We ran DFT (r2SCAN) on the (110) surface of Fe5Ni3 (space group Cmmm) (ending in Fe over Ni and, on the other side, ending in FeNi over Fe) and found that its mean surface energy γ is 2.41 J/m2 and its mean tensile surface stress averaged over in-plane directions is 1.1 N/m.